Simulation summary

* Sr2SnO2S2 in C2/m, no. 12: PBEsol+D3 unit-cell volume 273.1 Å³, number of formula units Z 2
* α-MnMoO4-type CrVO4: r2SCAN+U+rVV10 cell volume V 560.2 Å³, number of formula units Z 8, volume per atom 11.67 Å³